[r²SCAN+rVV10] C26H26Cl4P2W [P-1]: enthalpy of formation = -0.13 eV/atom
[PBEsol on HSE06 bands + SOC] α-MoTe2, hole-type charge carriers: total density-of-states effective mass at 300 K = 1.9 m_0, effective density of states (300 K) = 6.3 ×10¹⁹ per cm³, modeled Seebeck coefficient at a carrier concentration of 1 × 10¹⁸ cm⁻³ and 300 K = 520 uV/K, modeled maximum power factor at 300 K = 28 μW/(cm K²), optical dielectric constant = 14.4, ε_s = 15.6
[r2SCAN meta-GGA] niobium chromium boride NbCrB2 [Amm2, orthorhombic]: DOS at E_F = 0.51 per eV per atom
[MS2] magnesium cadmium manganese telluride MgCdMn4Te6 [P3m1, trigonal] (remark: not the ground state): calculated band gap E_g = 0.73 eV
[DFT (PBEsol)] zirconium iridium silicide ZrIr2Si2 [I4/mmm, tetragonal]: enthalpy of formation = -0.97 eV/atom
[r2SCAN meta-GGA] potassium niobium oxide K5NbO5 [C2/c, monoclinic]: V/N = 18.5 Å³/atom
[r²SCAN with hybrid band edges] amorphous Zr0.9Si0.1O1.22N0.52 on 4H-SiC (remark: a learned potential made the glass): valence band offset ΔE_v (positive if lower in Zr0.9Si0.1O1.22N0.52) = 1.113 eV
[r2SCAN meta-GGA] strontium palladium rhodium nitride Sr2PdRhN2 [Pmmm, orthorhombic]: interband contribution to ε_2 at 3 eV = 5.9, interband contribution to ε_2 at 5 eV = 3.9
[r2SCAN meta-GGA] WMoSi4 [C2/m]: 450 nm reflectance = 52 %, 550 nm reflectance = 46 %, 633 nm reflectance = 44 %, 650 nm reflectance = 44 %
[r²SCAN+rVV10] Ba8N2P [C2/m, monoclinic]: enthalpy of formation = -0.56 eV/atom
[r²SCAN+rVV10] thallium copper zirconium chloride TlCu2ZrCl8 [P-1, triclinic]: E_hull = 37 meV/atom, crystal binding energy relative to isolated atoms = 3.67 eV/atom, density = 3.81 g/cm³, formation enthalpy with spin-orbit coupling = -1.393 eV/atom
[r²SCAN+U] radium copper oxide RaCu3O4 [Cmmm, orthorhombic]: E_hull = 0.0 meV/atom, density = 6.30 g/cm³, formation enthalpy with spin-orbit coupling = -1.307 eV/atom
[r²SCAN with HSE06 band edges] Ti3W(PO4)6 [R3], N on O's site, site 9b at 0.18 0.72 0.83: E_ZPL (hole capture, initial charge -1) = 2.28 eV, Franck–Condon shift for hole capture at charge -1 = 1.14 eV, mean phonon energy of the q → q + 1 hole-capture transition with q = -1 = 78 meV, lower bound to the Huang-Rhys S factor for hole capture at a centre in charge state -1 = 14.7, crossing-point barrier for nonradiative multiphonon hole capture by the center in charge state -1 = 0.29 eV, photoluminescence peak energy for radiative recombination of a valence-band hole with the defect in charge state -1 = 1.14 eV
[r²SCAN + SOC] barium strontium zirconium oxide BaSrZr2O6 [Cmmm, orthorhombic], hole-type charge carriers: S (600 K, doping 1e+18 cm⁻³) = 799 uV/K, S (600 K, doping 1e+19 cm⁻³) = 601 uV/K, S (600 K, doping 1e+20 cm⁻³) = 404 uV/K, S (600 K, doping 1e+21 cm⁻³) = 218 uV/K
[LAK] Ge2C [P21]: D(E) averaged from about 0.4 eV below to about 0.4 eV above E_F = 0.057 states/eV per atom
[PET-OMAD-S (machine-learned potential)] Bi2InP2Tl3 [C2, monoclinic]: lowest zone-center optical phonon frequency (negative if imaginary) = 12.49 cm-1
[r²SCAN+rVV10] thallium cerium plutonium sulfide Tl3Ce3PuS8 [R-3m, rhombohedral]: enthalpy of formation = -1.69 eV/atom
[r²SCAN+rVV10] amorphous Zr55Y45 oxide (remark: a learned potential made the glass): density = 5.35 g/cm³
[r²SCAN+rVV10] BrITl [I4/mmm, tetragonal]: B/G = 2.99, v_l = 1.93 km/s, shear wave velocity = 0.93 km/s, average elastic wave velocity v_m = 1.04 km/s, θ_Debye = 92 K, amorphous limit of the lattice thermal conductivity = 0.19 W/m-K
[AM05] ordered Sn0.5Si2.5N4 [F-43m, cubic]: CBM effective mass = 0.47 m_0
[r²SCAN shifted to the HSE06 gap] monoclinic AlNbO4 [C2/m]: refractive index n_b at 589 nm = 1.98, RI at 589 nm (vibration direction 16° from a) = 1.98, refractive index at 34° from [001] at a wavelength of 589 nm = 2.06
[r2SCAN meta-GGA] Ba-Pt-Ag compound Ba12Pt2Ag5 [C2/m, monoclinic]: calculated band gap E_g = 0.00 eV
[r²SCAN+rVV10] C10H2F4O2S [P-1]: E_hull = 395 meV/atom, crystal binding energy relative to isolated atoms = 5.40 eV/atom, density = 2.03 g/cm³
[r2SCAN meta-GGA] yttrium ruthenium silicide Y3Ru2Si4 [C2/m, monoclinic]: mean imaginary part of the interband dielectric function from 800 to 2500 nm = 31
[r²SCAN with HSE06 band edges] InMg2N4P [Pmn21, orthorhombic], nitrogen vacancy, Wyckoff position 4b at (0.21, 0.82, 0.1): E_ZPL (hole capture, initial charge 0) = 2.39 eV, Franck–Condon shift for hole capture at charge 0 = 0.56 eV, mean phonon energy of the q → q + 1 hole-capture transition with q = 0 = 67 meV, lower bound to the Huang-Rhys S factor for hole capture at a centre in charge state 0 = 8.4, crossing-point barrier for nonradiative multiphonon hole capture by the center in charge state 0 = 1.48 eV, photoluminescence peak energy for radiative recombination of a valence-band hole with the defect in charge state 0 = 1.82 eV
[r2SCAN meta-GGA] Co4Be3B [P4/mmm]: DOS at E_F = 0.48 per eV per atom
[r²SCAN+rVV10] Ba-Rh-Cu compound Ba2RhCu [P63/mmc, hexagonal]: EFG V_zz (Cu) = 5.48 ×10²¹ V/m², EFG asymmetry parameter η at the Cu site = 0.00, magnitude of e²qQ/h at the Cu site = 29.1 MHz, position of the highest-frequency peak in the copper NQR spectrum = 14.6 MHz
[r2SCAN meta-GGA] Ta-Mn-Fe compound Ta3Mn2Fe [P4/mmm, tetragonal]: interband contribution to ε_2 at 0.5 eV = 28, interband contribution to ε_2 at 0.75 eV = 16, interband contribution to ε_2 at 1 eV = 18, interband contribution to ε_2 at 1.25 eV = 24, interband contribution to ε_2 at 1.5 eV = 29, interband contribution to ε_2 at 2 eV = 31
[r²SCAN+U+rVV10] francium thallium manganese chloride FrTlMnCl4 [P21/m, monoclinic]: enthalpy of formation = -1.68 eV/atom
[r2SCAN meta-GGA] copper rhodium sulfide CuRhS2 [P21/m, monoclinic]: B/G = 3.73, v_l = 5.19 km/s, shear wave velocity = 2.31 km/s, average elastic wave velocity v_m = 2.60 km/s, θ_Debye = 295 K, amorphous limit of the lattice thermal conductivity = 0.79 W/m-K
[r2SCAN meta-GGA] barium oxide BaO2 [Immm, orthorhombic]: static dielectric constant ε_0 = 11.5 [lab value: BaO2 (C11, I4/mmm): static permittivity 10.7 (at 2 MHz)]
[r²SCAN+rVV10 shifted to the HSE06 gap] C2H7N7 [Pnma, orthorhombic]: a-axis refractive index at 589 nm = 1.71, refractive index n_b at 589 nm = 1.44, RI at 589 nm (along c) = 1.70